Calculations on RhPtGa3 (Immm) with DFT (r2SCAN) yield a closest Rh–Ga contact distance of 2.53 Å and a closest Pt–Ga contact distance of 2.55 Å.
With r2SCAN+rVV10, we obtain for CdI2-type SiS2 (P-3m1) a closest Si–S contact distance of 2.31 Å.
With DFT (r2SCAN), we obtain for η-carbide Mo4Ni2C a closest Mo–C contact distance of 2.12 Å and a closest Mo–Ni contact distance of 2.43 Å.
With DFT (r2SCAN), we obtain for Ta4GeC2S (P-6m2) a closest Ta–C contact distance of 2.20 Å, a closest Ta–S contact distance of 2.60 Å and a closest Ta–Ge contact distance of 2.70 Å.
With DFT (r2SCAN), we obtain for RbCeON (R3m) a closest Ce–N contact distance of 2.32 Å, a closest Ce–O contact distance of 2.40 Å and a closest Rb–O contact distance of 3.04 Å.
With DFT (r2SCAN), we obtain for PdSnAs (P21/c) a closest Pd–As contact distance of 2.52 Å and a closest Pd–Sn contact distance of 2.68 Å.
With DFT (r2SCAN), we obtain for SrInNbO5 (C2/c) a closest Nb–O contact distance of 1.97 Å, a closest In–O contact distance of 2.03 Å and a closest Sr–O contact distance of 2.61 Å.
Calculations on C2H8Co2O8P2 (P2_1/c) with r2SCAN+rVV10 yield a closest H–O contact distance of 0.98 Å, a closest H–C contact distance of 1.09 Å, a closest P–O contact distance of 1.51 Å and a closest Co–O contact distance of 2.04 Å.
Calculations on Sc3Rh2Si3 (Cmcm) with DFT (r2SCAN) yield a closest Rh–Si contact distance of 2.37 Å and a closest Sc–Si contact distance of 2.76 Å.
Calculations on Rb2AgFeBr6 (Fm-3m) with r2SCAN+U+rVV10 yield a closest Fe–Br contact distance of 2.55 Å, a closest Ag–Br contact distance of 2.76 Å and a closest Rb–Br contact distance of 3.76 Å.
With r2SCAN+rVV10, we obtain for CH8GaN (C2/c) a closest N–H contact distance of 1.02 Å, a closest H–C contact distance of 1.09 Å and a closest H–Ga contact distance of 1.56 Å.
Calculations on Ac(NO3)2Br (C2/c) with DFT (r2SCAN) yield a closest N–O contact distance of 1.22 Å, a closest Ac–O contact distance of 2.71 Å and a closest Ac–Br contact distance of 3.15 Å.
Calculations on Sr4GeSb (C2/c) with DFT (r2SCAN) yield a closest Sr–Ge contact distance of 3.23 Å and a closest Sr–Sb contact distance of 3.41 Å.
Calculations on HfZrTiNi2Pd2As4 (Pm) with DFT (r2SCAN) yield a closest Ni–As contact distance of 2.34 Å, a closest Pd–As contact distance of 2.47 Å, a closest Zr–As contact distance of 2.60 Å, a closest Ti–As contact distance of 2.64 Å and a closest Hf–As contact distance of 2.72 Å.
Calculations on NpSnBr5 (P2_1/m) with r2SCAN+rVV10 yield a closest Np–Br contact distance of 2.84 Å and a closest Sn–Br contact distance of 2.84 Å.
Calculations on KNi2P2 (C2/m) with DFT (r2SCAN) yield a closest Ni–P contact distance of 2.20 Å and a closest K–P contact distance of 3.27 Å.
With DFT (r2SCAN), we obtain for Li4RuSiO6 (C2) a closest Si–O contact distance of 1.79 Å, a closest Ru–O contact distance of 1.99 Å and a closest Li–O contact distance of 2.01 Å.
With r2SCAN+rVV10, we obtain for K3Pa3PuSe8 (R-3m) a closest Pa–Se contact distance of 2.89 Å, a closest Pu–Se contact distance of 2.95 Å and a closest K–Se contact distance of 3.27 Å.
Calculations on FeV3O8 (Cm) with r2SCAN+U yield a closest V–O contact distance of 1.63 Å and a closest Fe–O contact distance of 1.94 Å.
With DFT (r2SCAN), we obtain for ZnGa12Al7 (R-3) a closest Ga–Al contact distance of 2.62 Å and a closest Zn–Al contact distance of 2.79 Å.
With DFT (r2SCAN), we obtain for ZrTaRu2 (P4/mmm) a closest Ta–Ru contact distance of 2.77 Å and a closest Zr–Ru contact distance of 2.77 Å.
Calculations on Ni5P (C2/m) with DFT (r2SCAN) yield a closest Ni–P contact distance of 2.19 Å.
With DFT (r2SCAN), we obtain for Ac2AsH2I (P-3m1) a closest Ac–H contact distance of 2.54 Å, a closest Ac–As contact distance of 3.16 Å and a closest H–I contact distance of 3.40 Å.
Calculations on V6SnGe (Pm-3) with DFT (r2SCAN) yield a closest V–V contact distance of 2.31 Å, a closest V–Ge contact distance of 2.68 Å and a closest V–Sn contact distance of 2.73 Å.
With r2SCAN+U, we obtain for BaCr2(SeO3)4 (P-1) a closest Se–O contact distance of 1.69 Å, a closest Cr–O contact distance of 1.97 Å and a closest Ba–O contact distance of 2.69 Å.
With DFT (r2SCAN), we obtain for CaLa3Pt2 (Pmc2_1) a closest La–Pt contact distance of 2.89 Å and a closest Ca–Pt contact distance of 2.97 Å.
With DFT (r2SCAN), we obtain for PdAu5Zn4 (P4/mmm) a closest Au–Zn contact distance of 2.66 Å and a closest Pd–Au contact distance of 2.80 Å.
With DFT (r2SCAN), we obtain for Y4BSe3 (Cmmm) a closest Y–B contact distance of 2.60 Å and a closest Y–Se contact distance of 2.86 Å.
Calculations on Rb2Pa2O5F2 (I4/mmm) with DFT (r2SCAN) yield a closest Pa–O contact distance of 2.12 Å, a closest Pa–F contact distance of 2.38 Å and a closest Rb–F contact distance of 2.84 Å.
Calculations on Ba4MgAu3 (Pmm2) with DFT (r2SCAN) yield a closest Mg–Au contact distance of 2.82 Å, a closest Au–Au contact distance of 3.11 Å and a closest Ba–Au contact distance of 3.43 Å.
Calculations on Rb2BaNp2O7 (I4/mmm) with r2SCAN+U yield a closest Np–O contact distance of 1.96 Å, a closest Rb–O contact distance of 2.85 Å and a closest Ba–O contact distance of 2.94 Å.
With r2SCAN+rVV10, we obtain for C5H5N5O5 (C2/c) a closest H–N contact distance of 1.01 Å, a closest C–H contact distance of 1.08 Å, a closest O–N contact distance of 1.23 Å, a closest C–N contact distance of 1.32 Å and a closest C–C contact distance of 1.38 Å.